Simulation summary

Formula & Symmetry & Method & Energy above hull (E$_{hull}$) [meV/atom] & Cohesive energy (E$_{coh}$) [eV/atom] & D(E$_{F}$) [per eV per atom] & Bare electronic specific heat coefficient γ [mJ/(mol K²)] & D$_{calc}$ [g/cm^3] \\
\hline
Ge1 La1 P1 Pd1 & P4/nmm, #129 & r2SCAN meta-GGA & 47 & 4.90 & 0.43 & 4.04 & 6.74 \\
Co1 In1 Ru1 Zr1 & F$\bar{4}$3m, #216 & r2SCAN meta-GGA & 66 & 5.13 & 0.12 & 1.12 & 9.39 \\